r2SCAN predicts that rhombohedral NaGaSiO$_{4}$ (space group R3) has a hole self-trapping energy of 1.02 eV and a hole polaron level above the VBM of 2.39 eV. r²SCAN+rVV10 predicts that orthorhombic Sc$_{3}$Se$_{5}$ (space group Cmcm) has an E$_{f}$ of -1.68 eV atom⁻¹.